First-principles data

| Compound | Functional | Interfacial work of separation [J/m²] | Closest atomic contact across the interface [Å] | Potential step due to the interface dipole [eV] |
|---|---|---|---|---|
| LiF(100) [Fm-3m] on a CdS(110) [F-43m] substrate | r2SCAN+rVV10 | 0.252 | 2.46 | -0.906 |